formula; symmetry; method; result
Ti5Mo4Al; P4/mmm; r²SCAN+SOC; "unit cell volume 158.5 Å³; number of formula units Z 1; volume per atom 15.85 Å³"
rhombohedral GaBP₂; R3m, #160; DFT-LDA; unit cell volume (hexagonal axes, 12 atoms) 184.0 Å³
rhombohedral MgAu; R3̄m, #166; GGA-PBEsol; "unit cell volume (hexagonal axes) 111.0 Å³; number of atoms in the cell 6"
GeSe; P63/mmc; rev-vdW-DF2; "unit cell volume (Z = 2) 91.78 Å³; volume per atom 22.95 Å³"
tetragonal Al₃P₂As; I4̄m2, #119; PBEsol+D3(BJ); "unit cell volume 249.5 Å³; number of formula units Z 2"
CsRbLi4Cl6; C2/m; SevenNet-0+D3(BJ) (machine-learned potential); unit cell volume (24 atoms) 559.2 Å³
cubic strontium; Im3̄m, #229; GGA-PBEsol; unit cell volume (2 atoms) 102.2 Å³
triclinic K₄MgW₃O₁₂; P1̄, #2; r2SCAN meta-GGA; unit cell volume (40 atoms) 704.0 Å³
triclinic NaCuFe₂S₄; P1̄, #2; r2SCAN meta-GGA; "unit cell volume 323.5 Å³; number of atoms in the cell 16"
In2O2ClBr; Pmm2; DFT-LDA; unit cell volume (6 atoms) 117.6 Å³
orthorhombic Mg₂Cd₃AgCu₂; C222, #21; r2SCAN meta-GGA; "unit cell volume 277.4 Å³; number of formula units Z 2"
Pd4Hg; I4/m; r2SCAN meta-GGA; unit cell volume (Z = 2) 158.8 Å³
garnet-type Li₃Sm₃Te₂O₁₂; -; HSE06 hybrid DFT; "unit cell volume 1930 Å³; number of formula units Z 8"
α-lithium nitride; -; GGA-PBE; "unit cell volume 44.25 Å³; number of formula units Z 1"
orthorhombic CaPdCu; Imma, #74; r²SCAN+rVV10; "unit cell volume (Z = 4) 209.3 Å³; volume per atom 17.44 Å³"
tetragonal B₂SbAs; P4̄m2, #115; r2SCAN meta-GGA; unit cell volume (Z = 1) 63.52 Å³